First-principles data

When Fe4Rh2Pd3 (P-3m1) is calculated with DFT (r2SCAN), the states at the Fermi level is 0.73 per eV per atom.

When Y2PO (Pmmn, #59) is calculated with DFT (r2SCAN), the states at the Fermi level is 0.30 per eV per atom.

We ran DFT (r2SCAN) on SmAuIn (P-62m, #189) and found that its states at the Fermi level is 0.41 per eV per atom.

When Y8GeSe3S3 (R-3m, #166) is calculated with DFT (r2SCAN), the states at the Fermi level is 0.37 per eV per atom.

We ran DFT (r2SCAN) on La3Ni6Ga2 (Im-3m, #229) and found that its states at the Fermi level is 0.64 per eV per atom.

When TiCoNiGe (I-4m2, #119) is calculated with DFT (r2SCAN), the states at the Fermi level is 0.37 per eV per atom.

When SrCuIrO5 (C2/c, #15) is calculated with r²SCAN+U, the states at the Fermi level is 0.043 per eV per atom.

We ran DFT (r2SCAN) on Sr4Rh3C5 (C2/m, #12) and found that its states at the Fermi level is 0.26 per eV per atom.

When Ti5NbAl2 (I4/mmm, #139) is calculated with DFT (r2SCAN), the states at the Fermi level is 0.70 per eV per atom.

We ran DFT (r2SCAN) on Ir7Al (Fm-3m, #225) and found that its states at the Fermi level is 0.64 per eV per atom.

We ran DFT (r2SCAN) on CrRh2Cu (P4/mmm) and found that its states at the Fermi level is 0.81 per eV per atom.

We ran r²SCAN+rVV10 on Ba2RuAgN (P4/mmm, #123) and found that its states at the Fermi level is 0.41 per eV per atom.

When LiPdCd (P3m1, #156) is calculated with DFT (r2SCAN), the states at the Fermi level is 0.27 per eV per atom.

We ran r²SCAN+rVV10 on PdIn6Bi2 (P-62m, #189) and found that its states at the Fermi level is 0.39 per eV per atom.

We ran DFT (r2SCAN) on Ca4Pd2Pt (R-3m, #166) and found that its states at the Fermi level is 0.49 per eV per atom.

We ran DFT (r2SCAN) on IrPtAl2 (P4/mmm, #123) and found that its states at the Fermi level is 0.29 per eV per atom.